Calculated properties

We ran SevenNet-l3i5 (machine-learned potential) on tetragonal Ti$_2$HfBa$_3$O$_9$ [P4/mmm, tetragonal] and found that its unit cell volume (Z = 1) is 206.2 Å³.